1. tetragonal AgBeCdInPo4 (I-4, no. 82): r2SCAN, harmonic, at constant volume harmonic heat capacity at 298 K by r2SCAN 191.2 J/(mol K)
2. monoclinic hafnium titanium silicide Hf2Ti3Si4 (P21/c, no. 14): r2SCAN, harmonic, at constant volume harmonic heat capacity at 298 K by r2SCAN 193.5 J/(mol K)
3. hexagonal Nb2PSe2 (P63/mmc, no. 194): r2SCAN+rVV10, harmonic, at constant volume harmonic heat capacity at 298 K by r2SCAN 113.5 J/(mol K)
4. tetragonal BeCu2GeSe4 (I-4, no. 82): r2SCAN, harmonic, at constant volume harmonic heat capacity at 298 K by r2SCAN 182.4 J/(mol K)
5. MgCN2 (R-3m): r2SCAN, harmonic, at constant volume harmonic heat capacity at 298 K by r2SCAN 63.6 J/(mol K)
6. tetragonal niobium sulfide Nb2S (P4/nmm, no. 129): r2SCAN+D4, harmonic, at constant volume harmonic heat capacity at 298 K by r2SCAN 68.1 J/(mol K)
7. Ni2ZnSi2 (P-3m1): r2SCAN, harmonic, at constant volume harmonic heat capacity at 298 K by r2SCAN 111.0 J/(mol K)
8. cubic scandium tin boride Sc3SnB (Pm-3m, no. 221): r2SCAN, harmonic, at constant volume harmonic heat capacity at 298 K by r2SCAN 108.0 J/(mol K)
9. orthorhombic Li-Mg-Zn compound LiMg3Zn (Cmcm, no. 63): r2SCAN, harmonic, at constant volume harmonic heat capacity at 298 K by r2SCAN 114.0 J/(mol K)
10. Ti3Mn (Immm): r2SCAN, harmonic, at constant volume harmonic heat capacity at 298 K by r2SCAN 91.2 J/(mol K)
11. hexagonal gallium titanium nitride GaTi3N2 (P63/mmc, no. 194): r2SCAN, harmonic, at constant volume harmonic heat capacity at 298 K by r2SCAN 117.6 J/(mol K)
12. monoclinic B2Fe6Ge (C2/m, no. 12): r2SCAN, harmonic, at constant volume harmonic heat capacity at 298 K by r2SCAN 185.4 J/(mol K)
13. orthorhombic Hf-Pt-Zn compound HfPt4Zn3 (Pmma, no. 51): r2SCAN, harmonic, at constant volume harmonic heat capacity at 298 K by r2SCAN 192.8 J/(mol K)
14. hexagonal Ca-Cu compound CaCu5 (P6/mmm, no. 191), element: Ca: r2SCAN, harmonic, at constant volume harmonic heat capacity at 298 K by r2SCAN 141.6 J/(mol K)
15. tetragonal gold aluminum telluride AuAlTe2 (I-42d, no. 122), element: Au: r2SCAN+rVV10, harmonic, at constant volume harmonic heat capacity at 298 K by r2SCAN 94.4 J/(mol K)
16. ZrNiAl-type HfPRu: r2SCAN, harmonic, at constant volume harmonic heat capacity at 298 K by r2SCAN 68.1 J/(mol K)
17. rhombohedral hafnium tantalum carbide Hf2Ta2C3 (R-3m, no. 166): r2SCAN, harmonic, at constant volume harmonic heat capacity at 298 K by r2SCAN 133.7 J/(mol K)
18. cubic Sc-Ni-Cu compound Sc2NiCu (Pm-3m, no. 221): r2SCAN, harmonic, at constant volume harmonic heat capacity at 298 K by r2SCAN 94.8 J/(mol K)
19. rhombohedral La-Cu-Al compound La2Cu15Al2 (R-3m, no. 166): r2SCAN, harmonic, at constant volume harmonic heat capacity at 298 K by r2SCAN 450 J/(mol K)
20. cubic gadolinium aluminum oxide Gd3AlO (Pm-3m, no. 221): r2SCAN, harmonic, at constant volume harmonic heat capacity at 298 K by r2SCAN 115.5 J/(mol K)
21. trigonal O6SrTeTi (P-31c, no. 163): r2SCAN, harmonic, at constant volume harmonic heat capacity at 298 K by r2SCAN 165.6 J/(mol K)
22. Sc3IrSi3 (Pnma): r2SCAN, harmonic, at constant volume harmonic heat capacity at 298 K by r2SCAN 153.3 J/(mol K)
23. tetragonal Sc-Pd-Ag compound ScPdAg2 (I4/mmm, no. 139): r2SCAN, harmonic, at constant volume harmonic heat capacity at 298 K by r2SCAN 96.0 J/(mol K)
24. rhombohedral B3Ba3LaO9 (R-3, no. 148): r2SCAN, harmonic, at constant volume harmonic heat capacity at 298 K by r2SCAN 282 J/(mol K)